Computed values

[r2SCAN] filled skutterudite PrFe4P12 (remark: 4f moments left out): spin moment of Fe = 0.00 μB
[PBE0] filled skutterudite CaFe4Sb12: spin moment of Fe = 2.10 μB